Calculated properties

orthorhombic MoO8V2 in Cmm2 by r2SCAN and r2SCAN+rVV10 => maximum electronic contribution to the Pockels coefficient 3.55 pm/V
HPC-Bi2O3 by r2SCAN => maximum electronic contribution to the Pockels coefficient 2.50 pm/V